Al5 Ga4 Zn1 (P2/m)
functional: r²SCAN
average DOS within approximately ±0.2 eV of the Fermi level: 0.381 states/eV per atom

Nb2 Pd1 (I4/mcm), biaxially strained by -2.4% in the (001) plane, cell otherwise fixed
functional: optB86b-vdW
average DOS within approximately ±0.2 eV of the Fermi level: 1.101 states/eV per atom
strain energy: 31.41 meV/atom
average in-plane normal stress (+ tensile, − compressive): -12.35 GPa

Eu1 Mn2 P2 (P-3m1)
functional: HSE06
average DOS within approximately ±0.2 eV of the Fermi level: 0.072 states/eV per atom
spin polarization near the Fermi level: -23.16 %
max. atomic spin moment ms: 7.037 μ_B

Hf1 Rh2 Sc2 (P-3m1)
functional: SCAN
average DOS within approximately ±0.2 eV of the Fermi level: 0.580 states/eV per atom